Q: What does PET-OMat-S+D3(BJ) (machine-learned potential) give for a sheet of AsPS3 (P21/c) (4 layers)?
A: The cleavage energy is 0.36 J m⁻².